[r2SCAN+U] Ti2OF5 [P3221, no. 154]: net magnetisation = 1.00 μB per formula unit
[r2SCAN] BaCa4Mg [P4/mmm, no. 123]: total magnetic moment = 0.02 μB/formula unit
[r2SCAN+rVV10] Nb2C [P-3m1, no. 164]: magnetic moment = 0.00 μB per formula unit
[PBEsol+SOC] Co3Pt [I4/mmm, no. 139]: magnetic moment = 5.35 μB/formula unit
[r2SCAN] FeSi3 [Fmmm, no. 69]: magnetic moment = 0.00 μB/formula unit
[r2SCAN+rVV10] Cs4TlCe3Se8 [R-3m]: magnetic moment = 2.25 μB/formula unit
[r2SCAN] LaMn6GaGe5 [Amm2, no. 38]: net magnetic moment = 0.00 μB/formula unit
[r2SCAN+rVV10] InGaS2 [Pmn21, no. 31]: net magnetisation = 0.00 μB per formula unit
[r2SCAN] ScNbMnFe [F-43m, no. 216] (remark: another spin order may be lower): net magnetic moment = 2.13 μB per formula unit
[LDA] La7Nb [Fm-3m, no. 225]: total magnetic moment per formula unit = 0.00 μB
[r2SCAN] ThCoAs [P-3m1]: magnetic moment = 0.00 μB per formula unit
[r2SCAN+rVV10] Ag2TeSe3 [P63cm, no. 185]: total magnetic moment = 0.00 μB/formula unit